Computed values

With PBE+U, we obtain for Tl2Ti3VO9 in #12 a volume of the unit cell of 880.8 Å³ and a number of atoms in the cell of 60.
With DFT-HSE06, we obtain for NiSn in #12 a unit cell volume (16 atoms) of 260.0 Å³.
With DFT-r2SCAN, we obtain for CaY2Se4 in #74 a unit cell volume of 793.8 Å³ and a number of formula units Z of 4.
With r²SCAN+rVV10, we obtain for 3R-TaSe2 in R3m a volume of the unit cell (hexagonal axes) of 201.2 Å³, a number of formula units Z of 3 and a volume per atom of 22.36 Å³.
Calculations on Pd2Cd3 in P-3m1 with DFT (LDA) yield a cell volume of 91.73 Å³, a number of formula units Z of 1 and a volume per atom of 18.35 Å³.
Calculations on anatase TiO2 in #141 with DFT-PBE yield a cell volume V (12 atoms) of 140.7 Å³.
With DFT-PBEsol, we obtain for CoCu5 in #10 a unit cell volume (6 atoms) of 66.98 Å³.
With DFT-PBE, we obtain for CaLaMn2Ge2 in #99 a volume of the conventional unit cell of 130.1 Å³ and a number of atoms in the cell of 6.
Calculations on Zr2NbN3 in #164 with WC yield a cell volume V (Z = 1) of 68.95 Å³.
With DFT-PBE, we obtain for Cs2PdP2 in Cmcm a volume of the conventional unit cell (20 atoms) of 661.4 Å³ and a volume per atom of 33.07 Å³.
With DFT-r2SCAN, we obtain for SrCaMgGa in #216 a unit cell volume (16 atoms) of 471.7 Å³.
With PET-MAD-S 1.6 (machine-learned potential), we obtain for SrW2O6 in #12 a unit cell volume (18 atoms) of 251.6 Å³.
With rev-vdW-DF2, we obtain for LiAlSnS4 in #74 a volume of the unit cell of 554.1 Å³ and a number of atoms in the cell of 28.
Calculations on zinc-blende AlAs in F-43m with GFN1-xTB (tight binding) yield a cell volume (8 atoms) of 173.7 Å³.
With DFT (LDA), we obtain for C14 Laves phase TiFe2 in P63/mmc a volume of the conventional unit cell (12 atoms) of 137.6 Å³.
Calculations on Ba2ZnSeO6 in #225 with HSEsol yield a volume of the unit cell of 487.9 Å³, a number of atoms in the cell of 40 and a volume per atom of 12.20 Å³.
Calculations on RuNiCu in I4mm with DFT-PBEsol yield a volume of the conventional unit cell of 70.86 Å³ and a number of atoms in the cell of 6.
With PET-OMAD-S (machine-learned potential), we obtain for Ti4GaAl3 in Cmmm a cell volume V of 249.2 Å³ and a number of formula units Z of 2.
With DFT-r2SCAN, we obtain for VO2 in P21/c a unit-cell volume of 175.0 Å³ and a number of atoms in the cell of 18.
Calculations on LiSrSb in #129 with DFT-r2SCAN yield a cell volume V of 167.6 Å³ and a number of formula units Z of 2.
With DFT-PBEsol, we obtain for In5P3As2 in #119 a volume of the unit cell of 530.0 Å³, a number of formula units Z of 2 and a volume per atom of 26.50 Å³.
Calculations on NaCa4Ti4TaSi5O25 in P1 with r²SCAN+U yield a unit cell volume of 932.0 Å³, a number of atoms in the cell of 80 and a volume per atom of 11.65 Å³.
Calculations on Ca3LaGe8 in P-4m2 with DFT-PBE yield a volume of the unit cell of 291.9 Å³ and a number of formula units Z of 1.
Calculations on AuP2I in #51 with PET-OMAD-S (machine-learned potential) (remark: doubtful: it relaxed to a cell whose proportions differ from the given one's by over 8%) yield a unit cell volume of 183.6 Å³ and a number of formula units Z of 2.